{"formula": "tetragonal TiPd6Cu", "sg": "P4/mmm", "xc": "DFT-r2SCAN", "400–700 nm absorption cross section per volume of a sphere in water in the small-particle limit [μm²/μm³]": 9.7, "700–1350 nm absorption cross section per volume of a sphere in water in the small-particle limit [μm²/μm³]": 3.6}
{"formula": "triclinic Rb2AgPSe4", "sg": "P-1", "xc": "r²SCAN+rVV10", "number of electrons in occupied 4p states per Rb atom": 6.0, "normalized first moment of the occupied Rb 4p projected density of states about the VBM [eV]": -10.74, "number of electrons in occupied 4d states per Ag atom": 9.9, "normalized first moment of the occupied Ag 4d projected density of states about the VBM [eV]": -3.15, "number of electrons in occupied 3p states per P atom": 2.9, "number of electrons in occupied 4p states per Se atom": 4.7}
{"formula": "tetragonal ZrMnPt2", "sg": "P4/mmm", "xc": "DFT-PBEsol", "unit cell dimension a [Å]": 3.964, "unit-cell parameter c [Å]": 3.939, "ρ [g/cm3]": 14.39, "avg. NN distance r_NN [Å]": 2.794}
{"formula": "KSnTe2", "sg": "I4/mcm", "xc": "DFT-r2SCAN", "shear modulus of elasticity [GPa]": 10, "Young's modulus E [GPa]": 25}
{"formula": "junction between GaP0.375As0.625 and Ga0.4375In0.5625P, pseudomorphic on GaAs(001)", "xc": "HSE06+SOC", "electron barrier from the first layer into the second layer [eV]": -0.089, "hole barrier from the first layer into the second layer [eV]": 0.319, "calculated band gap E_g of the first layer [eV]": 1.605, "calculated band gap E_g of the second layer [eV]": 1.835}
{"formula": "monoclinic Si2TeSe3", "sg": "Cm", "case": "conduction electrons", "xc": "HSE06+SOC", "maximum power factor divided by relaxation time at 300 K [×10¹⁰ W/(m K² s)]": 3.8, "maximum power factor divided by relaxation time at 600 K [×10¹⁰ W/(m K² s)]": 13, "maximum power factor divided by relaxation time at 900 K [×10¹⁰ W/(m K² s)]": 25}
{"formula": "hexagonal YNiP", "sg": "P6_3/mmc", "xc": "DFT-r2SCAN", "atomic volume [Å^3/atom]": 17}
{"formula": "TiAlN2(001) [rock salt (100)]/Gd3GaO6(110) interface", "xc": "r²SCAN+rVV10", "remark": "this method failed a lab check: work of separation", "work of separation [J/m2]": 1.56}
{"formula": "trigonal SrMgCu2Ge2", "sg": "P-3m1", "xc": "DFT-r2SCAN", "enthalpy of formation [eV/atom]": -0.4}
{"formula": "orthorhombic Mn2CoB2", "sg": "Cmmm", "xc": "r²SCAN+DMFT at 600 K with a fixed double counting, paramagnetic", "paramagnetic DMFT band gap [eV]": 0.0, "largest unscreened (instantaneous) local moment along one axis within DMFT [μB]": 2.34, "DMFT local moment m_loc on long timescales [μB]": 1.38}
{"formula": "triclinic YZrMn17", "sg": "P1", "xc": "DFT-r2SCAN", "DOS at the Fermi level [per eV per atom]": 0.55}
{"formula": "cubic HfZrMnFe", "sg": "F-43m", "xc": "DFT-r2SCAN", "number of electrons in occupied 5d states per Hf atom": 3.2, "mean energy of the filled hafnium 5d states measured from the Fermi level [eV]": -2.05, "number of electrons in occupied 4d states per Zr atom": 3.2, "mean energy of the filled zirconium 4d states measured from the Fermi level [eV]": -2.08, "number of electrons in occupied 3d states per Mn atom": 5.6, "mean energy of the filled manganese 3d states measured from the Fermi level [eV]": -2.87}
{"formula": "cubic Ti3GaN4", "sg": "Pm-3m", "xc": "PET-OMAD-S (machine-learned potential)", "polycrystalline shear modulus in the Voigt-Reuss-Hill approximation [GPa]": 181.9, "E_VRH [GPa]": 457.2, "ω_max(Γ) of the simulation cell [cm-1]": 601.8, "energy of mixing ΔE_mix (reference states: GaN and TiN, both in space group Fm-3m) [meV atom⁻¹]": 92.67, "ν_VRH": 0.256, "polycrystalline longitudinal sound velocity [km/s]": 9.644}
{"formula": "orthorhombic RbCeF4", "sg": "Pnma", "xc": "r²SCAN+U", "volume magnetization μ_0M [T]": 0.12}
{"formula": "WZr2TiN4", "sg": "Pmm2", "xc": "DFT-PBEsol", "enthalpy of formation [eV/atom]": -1.4}
{"formula": "NdB6(111)/V2AlC(0001) interface", "xc": "r²SCAN+rVV10", "work of separation [J/m2]": 4.30, "minimum interfacial distance [Å]": 2.29, "contact potential difference (CPD) [eV]": -0.750}
{"formula": "CuBr(100) on ZnCr2O4(100)", "xc": "r²SCAN+rVV10 with HSE06 band edges", "hole barrier from the film into the substrate [eV]": 1.38, "electron barrier from the substrate into the film [eV]": -0.68}
{"formula": "Sc9Ni5Ge8", "sg": "Immm", "xc": "DFT-r2SCAN", "ρ [g/cm3]": 5.72}
{"formula": "cubic Cu3ZnFe4O12", "sg": "Im-3", "xc": "r²SCAN+U", "NN Cu–O separation [Å]": 1.85, "NN Fe–O separation [Å]": 1.97, "NN Zn–O separation [Å]": 2.58}
{"formula": "triclinic CeHf7O16", "sg": "P1", "xc": "DFT-r2SCAN", "one-dimensional rms displacement of Ce atoms at 298 K [Å]": 0.057, "one-dimensional rms displacement of Hf atoms at 298 K [Å]": 0.055, "one-dimensional rms displacement of O atoms at 298 K [Å]": 0.072}
{"formula": "Ba2AgAu3Zn4", "sg": "P-4m2", "xc": "DFT-r2SCAN", "remark": "metallic, and in good metals electrons carry most of the heat", "bulk-to-shear modulus ratio": 4.63, "longitudinal wave velocity [km/s]": 2.99, "speed of sound (transverse waves) [km/s]": 1.23, "mean sound velocity v_m [km/s]": 1.39, "Debye temperature T_D [K]": 146, "theoretical minimum κ_L [W/m-K]": 0.38}
{"formula": "orthorhombic Ba4MgSi2N6", "sg": "Fddd", "xc": "DFT-r2SCAN", "remark": "without LO-TO splitting", "highest phonon wavenumber at q = 0 (without LO–TO splitting) [cm-1]": 863}
{"formula": "orthorhombic ZrTaNi2", "sg": "Amm2", "xc": "DFT-r2SCAN", "enthalpy of formation [eV/atom]": -0.3}
{"formula": "monoclinic Na2Pb3PaSe6", "sg": "C2/m", "xc": "r²SCAN+rVV10", "average Bader volume of Na [Å^3]": 9.7, "average Bader volume of Pb [Å^3]": 25.6, "average Bader volume of Pa [Å^3]": 21.8, "average Bader volume of Se [Å^3]": 35.6}
{"formula": "Bi2O2Se(103) on Cs2HgO2(101)", "xc": "r²SCAN+rVV10 with HSE06 band edges", "hole barrier from the film into the substrate [eV]": 1.61}
{"formula": "α-AgI₃O₈", "case": "samarium-on-silver substitution, 2b lattice site, (x, y, z) = (0.5, 0, 0.03), host decomposition phases as chemical reservoirs", "xc": "r²SCAN with HSE06 band edges", "remark": "further charges may be stable", "energy of formation for net charge +2 with the electron chemical potential at the VBM [eV]": -1.09, "energy of formation for net charge +1 with the electron chemical potential at the VBM [eV]": 1.02, "energy of formation for net charge 0 with the electron chemical potential at the VBM [eV]": 2.74}
{"formula": "Ag(111)/Mg4Ta2O9(0001) interface", "xc": "r²SCAN+rVV10", "minimum interfacial distance [Å]": 2.78, "interface dipole (ID) [eV]": 1.23}
{"formula": "monoclinic K3Ag3Ta2Se8", "sg": "C2/c", "xc": "r²SCAN+rVV10", "C46 [GPa]": 2.0}
{"formula": "tetragonal Cu2NiGeTe4", "sg": "I-42m", "xc": "r²SCAN+rVV10", "average Bader volume of Cu [Å^3]": 16.4, "average Bader volume of Ni [Å^3]": 16.1, "average Bader volume of Ge [Å^3]": 21.4, "average Bader volume of Te [Å^3]": 33.2}
{"formula": "trigonal Ca3Al3NbSi2O14", "sg": "P321", "case": "N_{O} center, site 6g at 0.09 0.23 0.76, in the growth that favours it most", "xc": "r²SCAN with HSE06 band edges", "energy of formation for net charge +3 with the electron chemical potential at the VBM [eV]": -2.27, "energy of formation for net charge +2 with the electron chemical potential at the VBM [eV]": -1.17, "energy of formation for net charge 0 with the electron chemical potential at the VBM [eV]": 2.80, "energy of formation for net charge -1 with the electron chemical potential at the VBM [eV]": 5.04}
{"formula": "tetragonal VIrGe", "sg": "P-42m", "xc": "DFT-r2SCAN", "DOS within ~0.4 eV of E_F [states/eV per atom]": 0.286, "polycrystalline shear modulus in the Voigt-Reuss-Hill approximation [GPa]": 70.93, "E_VRH [GPa]": 189.8, "elastic stiffness coefficient c11 [GPa]": 277.2, "elastic stiffness coefficient c12 [GPa]": 163.0, "elastic stiffness coefficient c13 [GPa]": 153.1}
{"formula": "trigonal YBiIrO6", "sg": "P-31c", "xc": "DFT-r2SCAN", "enthalpy of formation [eV/atom]": -1.7}